First-principles data

crystal & symmetry & functional & result \\
\hline
BaNi2Zn & R-3m & r2SCAN & B0 66 GPa \\
AgCrO₃F & C2/m, No. 12 & r2SCAN+D3(BJ) & length of lattice vector a 9.117 Å; lattice constant b 7.613 Å; unit cell dimension c 4.851 Å; angle between the a and c axes of the conventional cell 96.55 degrees \\